VO2 (space group Cmcm) | GGA-PBEsol (remark: other calculations of this phase find no net moment) | total spin moment 1.00 μB/formula unit
CaVS₃ (space group Pnma) | LDA (remark: another spin order may be lower) | total spin moment 0.99 μB/formula unit
Rb3PuF6 (space group P21/c) | r2SCAN+U | total spin moment 5.0 μB/formula unit
Co₂PdBi (space group P3) | r2SCAN+rVV10 (remark: the magnetic order is undecided) | total spin moment 3.69 μB/formula unit
Ti₂Pt₃Zn (space group C2/m) | HSE (remark: other calculations of this phase find no net moment) | total spin moment 0.65 μB/formula unit
C₇N₂S₂F₅ (space group C2/c) | r2SCAN+D4 | total spin moment 0.00 μB/formula unit
SbVN₂Cl₂ (space group R3m) | PBE+D3(BJ) | total spin moment 0.32 μB/formula unit
Re₅Si₃ (space group I4/mcm) | r²SCAN | total spin moment 0.00 μB/formula unit
Cs₂Mo₃O₁₀ (space group C2/c) | r²SCAN | total spin moment 0.00 μB/formula unit
LiPdAl2 (space group Fm-3m) | GGA-PBEsol | total spin moment 0.00 μB/formula unit
CrFeIr2 (space group Pmmm) | TM (remark: doubtful; other calculations of this phase find no net moment) | total spin moment 2.02 μB/formula unit
InNbO₃ (space group I4̄2d) | r²SCAN | total spin moment 0.00 μB/formula unit